Simulation summary

HgSn(BO$_3$)$_2$ (space group R-3) was studied in r2SCANh, where its static dielectric constant ε$_0$ equals 10.5. Cs$_2$PoBr$_2$Cl$_4$ (space group I4/mmm) was studied in r2SCAN+rVV10, where its electric field gradient V$_{zz}$ at Cs equals 0.80 ×10²¹ V/m², its cesium electric field gradient (EFG) asymmetry parameter equals 0.00, its modulus of the cesium nuclear quadrupole coupling e²Qq/h equals 0.067 MHz, its highest-frequency Cs NQR line equals 0.014 MHz, its electric field gradient V$_{zz}$ at Po equals -20.5 ×10²¹ V/m² and its polonium electric field gradient (EFG) asymmetry parameter equals 0.00. Within r²SCAN, Ca2Pd2Pt (space group Immm) is found to have a ρλ product along the least favorable axis of 40.8 ×10⁻¹⁶ Ω m². Within r²SCAN, the Mg-Zn-Al compound MgZn$_3$Al$_2$ (space group C2/c) is found to have a ρλ product along the least favorable axis of 8.98 ×10⁻¹⁶ Ω m².